formula & space group & case & theory & remark & ⟨v$_F$⟩ [10⁵ m/s] \\
\hline
AlGeS$_2$ & R-3m & on the lattice of AlSnS2 & SCAN & - & 4.900 \\
Sc2RuNi & P4/mmm & at 10 GPa & HSE06 hybrid DFT & doubtful & 4.738 \\
InIr$_3$ & Pm-3m & - & sX-LDA & doubtful & 5.483 \\
In2AgZn & P4mm & - & DFT-LDA & doubtful & 11.17 \\
Li$_2$PtCa & P4/mmm & - & HSE06 hybrid DFT & doubtful & 6.064 \\
SnHf$_2$ & I4/mmm & +3% biaxial strain in the (001) plane & DFT-LDA & - & 3.168 \\
AgRuScY & P4mm & - & TASK & doubtful & 5.001 \\